With rVV10, we obtain for a neutral Se vacancy (next to 3 Sn) in SnZnSe2 (P63mc) (32-atom cell) a calculated widest gap near the Fermi level of 0.553 eV and a calculated gap between filled and empty levels of 0.553 eV.

With HSE06 + SOC, we obtain for holes in Ba2TiSe4 (P21/m) a Seebeck coefficient at 600 K (doping 1e+18 per cm³) of 689 μV/K, a Seebeck coefficient at 600 K (doping 1e+19 per cm³) of 490 μV/K, a Seebeck coefficient at 600 K (doping 1e+20 per cm³) of 292 μV/K and a Seebeck coefficient at 600 K (doping 1e+21 per cm³) of 97 μV/K.

With r2SCAN, we obtain for tetragonal Ca2ScPd4Ga3 (P-4m2, #115) a reflectance (450 nm) of 48 %, a reflectance (550 nm) of 60 %, a reflectance (633 nm) of 61 % and a reflectance (650 nm) of 61 %.

Calculations on tetragonal SrNiAuP (P4/nmm, #129) with r2SCAN yield a field gradient Vzz (Sr) of -5.06 ×10²¹ V/m², a field gradient's asymmetry (Sr) of 0.00, a quadrupole coupling size (Sr) of 37.3 MHz, a highest NQR line (Sr) of 6.22 MHz, a field gradient Vzz (Ni) of 0.89 ×10²¹ V/m² and a field gradient's asymmetry (Ni) of 0.00.

Calculations on orthorhombic Np3PN6 (Cmc2_1, #36) with HSE06 yield a calculated band gap of 1.3 eV.

Calculations on BiCuS (Pnma) with r2SCAN yield an interband ε2 (0.5 eV) of 3.6, an interband ε2 (0.75 eV) of 6.3, an interband ε2 (1 eV) of 9.8, an interband ε2 (1.25 eV) of 11, an interband ε2 (1.5 eV) of 11 and an interband ε2 (2 eV) of 14.

Calculations on KSr2Ta3O10 (P4/mmm) with r2SCAN yield an electron density of states mass of 0.88 m_e, an effective density of conduction states at 300 K of 2.1e+19 per cm³, a distance to the next conduction band of 0.69 eV, a hole mass of 3.4 m_e, a hole density of states mass of 8.4 m_e and an effective density of valence states at 300 K of 6.1e+20 per cm³.

Calculations on cubic ScPdCuAl (F-43m, #216) with r2SCAN yield an energy of formation of -0.7 eV/atom.

With r2SCAN, we obtain for zircon-type YCrO4 a site moments (Cr) of 0.80 μB.

Calculations on monoclinic TlScGeSe3 (P2_1/m, #11) with r2SCAN+rVV10 yield a mean electron mass of 0.67 m_e.

With r2SCAN, we obtain for a (10-11)-oriented surface of rhombohedral InCr2W2O3F9 (R32, #155) (remark: may be polar) a surface energy of 0.8 J/m2.

With r2SCAN+rVV10 with HSE06 band edges, we obtain for interstitial Li in TiF4 (Pnma) (in the growth that favours it most) (remark: further charges may be stable) a formation energy with Fermi level in mid gap of -2.44 eV.

Calculations on Pd5Al3 (Pbam) with r2SCAN yield a resistivity rise at 300 K of 0.36 % per K, a resistivity at 77 K of 3.8 μΩ cm, a resistivity of 8nm wire along best of three axes at 300 K of 37 μΩ cm, a current weighted mean free path at 300 K of 8.5 nm, a Drude lifetime at 300 K of 15 fs and an electronic thermal conductivity by Wiedemann Franz at 300 K of 33 W/(m K).

With r2SCAN, we obtain for tetragonal FeIr2 (I4/mmm, #139) an elastic constant (C11) of 538 GPa, an elastic constant (C12) of 123 GPa, an elastic constant (C13) of 199 GPa, an elastic constant (C33) of 392 GPa, an elastic constant (C44) of 186 GPa and an elastic constant (C66) of 121 GPa.

With r2SCAN with HSE06 band edges, we obtain for F at the O position (F_{O}) in alpha-BiAsO4 (atomic position 4e: 0.16, 0.5, 0.24) a transition level above valence band (+1/-1) of 2.69 eV and a transition level below conduction band (+1/-1) of 2.12 eV.

Calculations on the (103) surface of YIrGe2 (Immm) with RPBE (remark: on (103), O next to Y, H to Ir and Y) yield a barrier to splitting adsorbed H2O in RPBE of 0.47 eV and a transition-state energy for splitting H2O in RPBE of -0.24 eV.